Computed values

DFT-HSE06 gives strontium platinum bromide (Sr₂PtBr) (space group #11) a calculated band gap of 0.0 eV.
Experimentally, AlSb (F-43m) has a thermal conductivity of 0.57 W/(cm K) (cubic, 300 K). DFT-r2SCAN predicts that zinc-blende aluminium antimonide has a mean lattice thermal conductivity at 300 K of 62.27 W/(m K) and a mean lattice thermal conductivity at 300 K with a single isotope of each element of 65.71 W/(m K).
DFT-PBEsol gives intermetallic AgCu₅ (space group #10) a density of states within about 0.2 eV of the Fermi level of 0.281 states/eV per atom, a shear modulus (Hill average) of 48.10 GPa, a Young's modulus (Hill average) of 130.9 GPa, a Poisson's ratio (Hill average) of 0.360, a longitudinal speed of sound in a polycrystal of 4.796 km/s and a transverse speed of sound in a polycrystal of 2.241 km/s.
r²SCAN+rVV10 gives Ta₃Nb₃Mo₂WMn₃ (space group #44) a density of states within about 0.4 eV of the Fermi level of 0.634 states/eV per atom and an energy of mixing from TaNbMoMn and TaNbWMn in the F-43m structure of -0.449 meV/atom.
DFT-HSE06 gives CaCu₂SiO₄ (space group #121) (remark: doubtful: it relaxed to a cell whose proportions differ from the given one's by over 8%) a lowest optical phonon at the zone centre (negative if imaginary) of 67.09 cm⁻¹.
DFT-HSE06 gives aluminum indium selenide (Al₃InSe₄) (space group #221) (+1.6% uniaxial strain along [110]) a lowest optical phonon at the zone centre (negative if imaginary) of 31.54 cm⁻¹.
DFT-r2SCAN gives Sc7Co2Te2 (space group Imm2) (remark: metallic, and in good metals electrons carry most of the heat) a bulk over shear modulus of 2.21, a longitudinal sound speed of 4.95 km/s, a transverse sound speed of 2.63 km/s, a mean sound speed of 2.93 km/s, a Debye temperature of 315 K and a minimum lattice thermal conductivity of 0.74 W/(m K).
DFT-r2SCAN predicts that Ti5Ge4 (space group Pnma) has a rms displacement at 298 K (Ti, a) of 0.070 Å, a rms displacement at 298 K (Ti, b) of 0.069 Å, a rms displacement at 298 K (Ti, c) of 0.068 Å, a rms displacement at 298 K (Ge, a) of 0.069 Å, a rms displacement at 298 K (Ge, b) of 0.069 Å and a rms displacement at 298 K (Ge, c) of 0.067 Å.
r²SCAN+rVV10 gives a (100)-oriented surface of barium zinc sulfide (Ba₂ZnS₃) (space group #62) (outermost layer Ba, subsurface S and S) a filled surface states above valence top of 0.25 eV, an empty surface states below conduction bottom of 0.21 eV and a tensile surface stress averaged over directions of 0.3 N/m.
DFT-r2SCAN predicts that intermetallic In₅Sn₄Bi (space group #123) has a bulk modulus of 47 GPa.
r²SCAN0 gives Y6ScBN8 (space group P2/m) a calculated smallest direct gap of 2.279 eV.
r²SCAN+rVV10 with HSE06 band edges gives I-4 Ni3P(100) on Pnnm RuAs2(101) (remark: this method failed a lab check: a barrier's change between two metals on one substrate) an electron barrier of 0.26 eV and a hole barrier of 0.74 eV.
DFT-r2SCAN gives platinum copper antimonide (Pt₄Cu₃Sb) (space group #139) a bulk modulus of 203 GPa.
DFT-r2SCAN predicts that rock-salt caesium fluoride has an electron Frohlich coupling of 4.45, an electron polaron binding of 140 meV, an electron polaron mass of 1.3 m_e, a hole Frohlich coupling of 11.6 and a mean longitudinal polar phonon of 29 meV.
DFT-HSE06 gives barium indium selenide (Ba₂InSe₄) (space group #11) a calculated band gap with spin-orbit coupling of 0.00 eV.
r²SCAN+rVV10 predicts that lithium indium gallium iodide (LiInGaI₃) (space group #11) has a quadrupole coupling size (In) of 61.1 MHz, a highest NQR line (In) of 10.2 MHz, a field gradient Vzz (Ga) of 0.31 ×10²¹ V/m², a field gradient's asymmetry (Ga) of 0.20, a quadrupole coupling size (Ga) of 1.27 MHz and a highest NQR line (Ga) of 0.641 MHz.
DFT-r2SCAN predicts that intermetallic ScZr₂Ni₃ (space group #123) has a reflectance (450 nm) of 40 %, a reflectance (550 nm) of 43 %, a reflectance (633 nm) of 44 % and a reflectance (650 nm) of 45 %.
DFT-PBEsol gives vanadium boride (VB₃) (space group #166) a density of states within about 0.2 eV of the Fermi level of 0.248 states/eV per atom, a shear modulus (Hill average) of 181.4 GPa, a Young's modulus (Hill average) of 437.6 GPa, an elastic constant C11 of 585.5 GPa, an elastic constant C12 of 123.1 GPa and an elastic constant C13 of 172.8 GPa.
r²SCAN+rVV10 gives CsRu(NH₃)₆(ClO₄)₂Cl₂ (space group #148) a bulk modulus of 22 GPa.
DFT-r2SCAN gives chromium palladium selenide (CrPd₅Se) (space group #123) a net magnetic moment of 0.0 μB per atom.
DFT-HSE06 gives a (011̄8)-oriented surface of rubidium strontium chromium oxide (Rb₂SrCr₂O₈) (space group #166) (outermost layer 2 O, subsurface RbO, from the bulk band edges) a surface ionization energy of 7.3 eV.
r²SCAN+rVV10 with HSE06 band edges predicts that Se vacancy in YSbSe3 (space group P21/m) (site 2e at 0.42 0.25 0.34, in the growth that favours it most) (remark: further charges may be stable) has a formation energy with Fermi level at valence band top (charge +2) of 0.88 eV, a formation energy with Fermi level at valence band top (charge +1) of 1.40 eV, a formation energy with Fermi level at valence band top (charge 0) of 1.93 eV, a formation energy with Fermi level at valence band top (charge -1) of 2.96 eV and a formation energy with Fermi level at valence band top (charge -2) of 4.59 eV.
r²SCAN+rVV10 predicts that Np-237 Moessbauer spectrometry of NpO₂(NO₃)₂·3H₂O (space group #2) has a mean isomer shift against NpAl2 of -43 mm/s.
r²SCAN+rVV10 gives Ge₂Te₃ (space group #166) a states at Fermi level with spin-orbit coupling of 0.53 per eV per atom.
DFT-r2SCAN gives magnesium zinc nitride (MgZn₂N₂) (space group #164) a quadrupole coupling size (Zn) of 22.7 MHz, a highest NQR line (Zn) of 6.82 MHz, a field gradient Vzz (N) of 0.93 ×10²¹ V/m², a field gradient's asymmetry (N) of 0.00, a quadrupole coupling size (N) of 0.461 MHz and a highest NQR line (N) of 0.346 MHz.
r²SCAN+rVV10 gives non-crystalline S₀.₆₅Sb₀.₂₁Te₀.₁₄ a density of 3.830 g/cm³ and a mean bond length of 2.428 Å.
DFT-r2SCAN predicts that Hf₃ZrC₂Sb₂ (space group #156) has a volume of 18 Å³ per atom.
r²SCAN with HSE06's opening predicts that amorphous SiO2/largely crystalline HfO2 with an oxide layer of 75% Ga and 25% W (remark: a learned potential made the glass) has a calculated slab gap of 4.212 eV.
r²SCAN+SOC gives Li7Sn2 (space group Cmmm) (remark: The undoped crystal's own electrons and holes change the coefficient by 10 μV/K or more up to 10²⁰ per cm³ at 300 K, up to 10²¹ at 600 K and up to 10²¹ at 900 K, and the second set's often at heavier doping and lower temperature too. Those values, of which some even have their sign reversed, hang on the overlap, and on giving electrons and holes the same relaxation time. r2SCAN can close a real gap. HSE06 gives these bands no gap) a undoped Seebeck coefficient (c, 300 K) of 0 μV/K, a undoped Seebeck coefficient (c, 600 K) of 1 μV/K and a undoped Seebeck coefficient (c, 900 K) of 3 μV/K.
DFT-r2SCAN predicts that K2SrBe2F8 (space group R-3m) has an energy above hull of 0.0 meV/atom, a cohesive energy of 5.00 eV/atom and a density of 3.28 g/cm³.
r²SCAN+U gives Ba2CoMoO6 (space group Fm-3m) a Neel temperature of 26 K, a mean field temperature of 35 K, a Curie Weiss temperature of -39 K and a magnon bandwidth of 6.3 meV.
r²SCAN+U predicts that Li₈CoO₅F (space group #1) has a calculated least direct gap of 2.03 eV.